## SrCuGa3 (Cmcm)
DFT (r2SCAN) results
electrons per atom (filled shells, Cu 3d): 9.7
band centre from the Fermi level (filled shells, Cu 3d): -3.30 eV
electrons per atom (filled shells, Ga 4s): 1.2
band centre from the Fermi level (filled shells, Ga 4s): -6.16 eV
electrons per atom (filled shells, Ga 4p): 2.4
band centre from the Fermi level (filled shells, Ga 4p): -2.93 eV

## C12H10N2O4S (P-1)
r²SCAN+rVV10 results
electrons per atom (filled shells, C 2p): 2.8
band centre from the valence band top (filled shells, C 2p): -4.69 eV
electrons per atom (filled shells, H 1s): 0.7
band centre from the valence band top (filled shells, H 1s): -5.87 eV
electrons per atom (filled shells, O 2p): 4.6
band centre from the valence band top (filled shells, O 2p): -3.65 eV